DFT results

compound & space group & theory & κ$_{lat}$ along the highest-conductivity axis (T = 300 K, r²SCAN) [W/(m·K)] \\
\hline
YSc(BO$_3$)$_2$ & R$\bar{3}$ & r²SCAN & 9.32 \\